{"formula": "Sr2MgHfS5", "sg": "Cmc21", "xc": "r2SCAN shifted to the HSE06 gap", "static index of refraction (electronic only)": 2.33, "optical permittivity ε_opt": 5.41, "refractive index at 589 nm": 2.47, "birefringence Δn at long wavelengths": 0.114, "Δn(589 nm)": 0.158, "energy at which direct absorption first reaches 1 per micrometre [eV]": 2.63}
{"formula": "K3Lu(PO4)2", "sg": "P21/m", "xc": "r²SCAN", "ω_max [cm-1]": 1159, "zone-center wavenumber νLO of the highest longitudinal mode [cm-1]": 1159, "DOS-weighted average phonon frequency ωav [cm-1]": 405, "ΘD from the first moment of the phonon DOS [K]": 776, "largest gap in the vibrational density of states (VDOS) [cm-1]": 329, "phonon zero-point energy EZP [meV per atom]": 75.2}
{"formula": "cubic perovskite CsPbCl3", "case": "p-type conduction", "xc": "r2SCAN + spin-orbit coupling", "S (900 K, doping 1e+18 cm⁻³) [uV/K]": 423, "S (900 K, doping 1e+19 cm⁻³) [uV/K]": 234, "S (900 K, doping 1e+20 cm⁻³) [uV/K]": 96}
{"formula": "a-Ti26.1La8.7O65.2", "xc": "r2SCAN+rVV10", "remark": "a learned potential made the glass; this method failed its lab check; its conductivities tend to be low", "harmonic (Allen-Feldman) thermal conductivity at 600 K [W/(m·K)]": 1.13}
{"formula": "Au2InAl", "sg": "R-3m", "xc": "r²SCAN", "real part of the dielectric function at 633 nm": -26, "absorptive part ε2 of the complex permittivity for 633 nm light": 22}
{"formula": "P42/mnm TiO2(100) on Fm-3m PbSe(100)", "xc": "r2SCAN+rVV10 with HSE06 band edges", "hole barrier from TiO2 into PbSe [eV]": -3.07}
{"formula": "RhGe2", "sg": "Pnnm", "xc": "GGA-PBEsol", "frequency of the lowest Γ-point optical mode (negative values denote imaginary frequencies) [cm-1]": 50.71, "electron-phonon coupling parameter": 0.520, "mean free path of electrons at 300 K [nm]": 5.531}
{"formula": "U2RuC2", "sg": "I4/mmm", "xc": "r²SCAN", "remark": "without LO-TO splitting", "highest Γ-point phonon frequency [cm-1]": 581}
{"formula": "Ti6InBi", "sg": "Amm2", "xc": "r²SCAN", "heat of formation [eV/atom]": -0.18}
{"formula": "PdAu2Pb2", "sg": "R-3m", "xc": "r²SCAN", "mean atomic volume [Å3/atom]": 22.7}
{"formula": "LiTa3O8(010) (C2/c)/BeS(100) (F-43m) heterojunction", "xc": "r2SCAN+rVV10 with HSE06 band edges", "hole barrier from LiTa3O8 into BeS [eV]": -2.75, "electron barrier from BeS into LiTa3O8 [eV]": -1.93}
{"formula": "KMgSbCl6", "sg": "P312", "xc": "HISS", "calculated smallest valence-to-conduction band gap at the same k-point [eV]": 4.729}
{"formula": "SmCuPCl", "sg": "R-3m", "xc": "HSE", "remark": "4f levels left out", "calculated smallest direct band-gap energy Eg,dir [eV]": 1.84}
{"formula": "NaAlO2", "sg": "P41212", "case": "(100) surface", "xc": "r2SCAN+rVV10", "surface formation energy [J m⁻²]": 1.45}
{"formula": "ZrRuF8", "sg": "Cccm", "xc": "r2SCAN+rVV10", "theoretical density [g cm⁻³]": 4.10, "decomposition energy (negative if stable) [meV per atom]": 37, "cohesive energy Ec [eV/atom]": 4.96}
{"formula": "C10H5Cl2NO2", "sg": "P-1", "xc": "r2SCAN+rVV10 shifted to the HSE06 gap", "n (λ = 589 nm, E at 27° to a)": 1.61, "n(589 nm) at 19° from the b axis": 1.99, "n(589 nm) at 27° from c": 2.32}